Na<sub>2</sub>AuSb in Cmcm | DFT-HSE06 | cell volume (16 atoms): 417.8 Å³
AuBa2N in R-3m | PET-MAD-S 1.6 (machine-learned potential) | cell volume (hexagonal axes, Z = 3): 337.6 Å³ | volume per atom: 28.14 Å³